Simulation summary

| crystal | space group | functional | result |
|---|---|---|---|
| ReTe2 | Pa-3 | rev-vdW-DF2 | unit cell volume (12 atoms) 279.4 Å³; volume per atom 23.28 Å³ |
| Sr2Mg2Ni15 | R-3m | r2SCAN | unit cell volume (hexagonal axes) 760.9 Å³; number of formula units Z 3; volume per atom 13.35 Å³ |
| YbNi₂As₂ | Fmmm | MACE-MPA-0 (machine-learned potential) | conventional cell volume (Z = 4) 323.1 Å³ |
| potassium hexabromoosmate(IV) | C2/m | PET-OMat-S (machine-learned potential) | unit cell volume 591.8 Å³; number of atoms in the cell 18 |
| SrCaTi₂F₁₂ | R3̄m | PET-MAD-S 1.6 (machine-learned potential) | unit cell volume (hexagonal axes) 595.1 Å³; number of formula units Z 3; volume per atom 12.40 Å³ |
| SrRhBi2 | Cmcm | r2SCAN+rVV10 | unit cell volume (Z = 4) 419.2 Å³; volume per atom 26.20 Å³ |
| nickel disulfide | Pnnm | r2SCAN | volume of the unit cell 89.37 Å³; number of formula units Z 2 |
| Sc₄As₃S | Cmmm | MS-B86bl | unit cell volume (Z = 2) 323.1 Å³; volume per atom 20.20 Å³ |
| MgZnSi₂As₄ | Pc | HSE06 | volume of the conventional unit cell 362.0 Å³; number of formula units Z 2 |
| Zr₆GeP₂ | P6̄2m | r2SCAN | conventional cell volume 173.2 Å³; number of formula units Z 1; volume per atom 19.25 Å³ |
| Cu2Au2TiO4 | P2/m | r2SCAN+U | conventional cell volume (18 atoms) 225.5 Å³ |
| chalcopyrite magnesium silicon nitride | - | SevenNet-l3i5 (machine-learned potential) | cell volume (16 atoms) 172.9 Å³ |
| CdZn₅Sb₄ | P4̄2m | PET-OMat-S (machine-learned potential) | unit cell volume 270.8 Å³; number of atoms in the cell 10; volume per atom 27.08 Å³ |
| potassium tantalum oxide | Amm2 | PBEsol | unit-cell volume 126.6 Å³; number of formula units Z 2 |
| Ni₄Al₃Si | R3 | PBE | cell volume V (hexagonal axes) 290.2 Å³; number of atoms in the cell 24 |
| Zr₄Co₂In₅ | P2/m | r2SCAN | conventional cell volume (11 atoms) 223.3 Å³ |